Computed values

| Compound | Symmetry | Method | ε″ (interband, 3 eV) | ε″ (interband, 5 eV) |
|---|---|---|---|---|
| tetragonal SnIn<sub>2</sub>PtBa | I4mm, #107 | r²SCAN | 10 | 6.1 |